Simulation summary

According to DFT-LDA, Ca3AsCl3 (Pm-3m) has a unit cell volume (7 atoms) of 178.3 Å³. At the WC level, Cd2PCl2 (C2/m) shows a cell volume of 475.9 Å³ and a number of formula units Z of 4. According to MACE-MPA-0 (machine-learned potential), SnSrOSe2 (P212121) has a unit cell volume (Z = 4) of 546.6 Å³. According to r²SCAN, HfMoAs (P-62m) has a unit cell volume (Z = 3) of 151.2 Å³. At the r2SCAN+U+rVV10 level, WCrF7 (P-1) shows a volume of the unit cell (36 atoms) of 473.0 Å³ and a volume per atom of 13.14 Å³. At the r2SCAN+rVV10 level, RbBaHgBi (F-43m) shows a volume of the unit cell of 606.1 Å³, a number of formula units Z of 4 and a volume per atom of 37.88 Å³. According to DFT-LDA, Sn3MgC4N8 (R-3m) has a cell volume V (hexagonal axes) of 674.1 Å³, a number of atoms in the cell of 48 and a volume per atom of 14.04 Å³. According to r²SCAN, Al2O3 (P21/c) has a unit cell volume (Z = 8) of 386.0 Å³ and a volume per atom of 9.650 Å³. At the PET-OMat-S (machine-learned potential) level, PdAuIn2 (P-3m1) shows a volume of the unit cell (Z = 1) of 88.82 Å³. According to DFT-LDA, La2AsCl2 (R-3m) has a volume of the conventional unit cell (hexagonal axes, 15 atoms) of 418.8 Å³. According to r²SCAN, NbAlO3 (P-6m2) has a cell volume of 50.95 Å³, a number of formula units Z of 1 and a volume per atom of 10.19 Å³. According to r²SCAN, K8HfTi3O12 (Amm2) has a unit cell volume of 782.4 Å³, a number of formula units Z of 2 and a volume per atom of 16.30 Å³.